Computed values

Q: What does r²SCAN give for NiMn2Cr2O8 (P-1, triclinic)?
A: The unit cell volume is 124.9 Å³ and the number of atoms in the cell is 13.

Q: What does r²SCAN give for La2SiC (Cmcm, orthorhombic)?
A: The unit cell volume is 379.2 Å³ and the number of formula units Z is 4.

Q: What does GGA-PBEsol give for Zr3O4 (I4/mmm, tetragonal)?
A: The conventional cell volume is 169.7 Å³, the number of atoms in the cell is 14 and the volume per atom is 12.12 Å³.

Task: estimate the MACE-MPA-0 (machine-learned potential) result for ZrPbGeSiO8 (P2).
Answer: volume of the unit cell 133.3 Å³ and number of formula units Z 1

Task: estimate the N12 result for Pd2Au3In8 (Cmmm, orthorhombic).
Answer: unit-cell volume (Z = 2) 563.5 Å³

Q: What does rev-vdW-DF2 give for rock-salt ZrN (Fm-3m, cubic)?
A: The conventional cell volume is 96.03 Å³ and the number of formula units Z is 4.

Q: What does B1WC give for Al4SeS3Te2 (Cm, monoclinic)?
A: The unit cell volume is 509.0 Å³ and the number of formula units Z is 2.

Q: What does r²SCAN give for wurtzite CdSe?
A: The unit cell volume is 115.7 Å³ and the number of atoms in the cell is 4.